Simulation summary

crystal, symmetry, case, theory, remark, result
Ti2PdAl3, "P6_3/mmc, #194", -, r²SCAN, -, volume 15.7 Å³ per atom
SrPbAs2, "I-42d, #122", (211) surface plane, r2SCAN+rVV10, perhaps lowered by a distortion, surface energy per unit area 0.29 J/m^2
CsTaN2O8, "C2/m, #12", -, SevenNet-l3i5+D3(BJ) (machine-learned potential), -, lowest zone-center optical phonon frequency (negative if imaginary) 38.54 cm^-1
interface between Bi(0001) and scheelite-type SrMoO4(112), -, -, r2SCAN+rVV10 with HSE06 band edges, -, Schottky barrier height for electrons 1.21 eV
MgZnRh2N2, "P4/mmm, #123", -, PET-OMAD-S (machine-learned potential), -, volume 11.7 Å³ per atom
Ba2Y2O5, "C2/m, #12", "(001) surface plane, outermost layer a half layer of O, subsurface Ba", r²SCAN, -, average surface stress (fxx + fyy)/2 (positive in tension) 1.2 N/m
Tutton's salt Cs2Mg(SO4)2·6H2O, -, -, r²SCAN, -, electron effective mass for density of states calculations 0.51 m₀; effective density of states at the conduction band edge at 300 K 9e+18 cm⁻³; energy distance from the lowest conduction band to the next 0.79 eV; hole effective mass 34 m₀; hole DOS effective mass 19 m₀; VB effective density of states at 300 K 2e+21 cm⁻³
LaBiSb, Cmce, -, r2SCAN+rVV10, -, reflectivity at 450 nm 44 %; reflectivity at 550 nm 42 %; reflectivity at 633 nm 46 %; reflectivity at 650 nm 48 %